DFT results

Crystal & Space group & Theory & Volume of the unit cell [Å³] & Number of formula units Z & Volume per atom [Å³] \\
\hline
CaSnS$_3$ & #62 & r2SCAN & 434.2 & 4 & 21.71 \\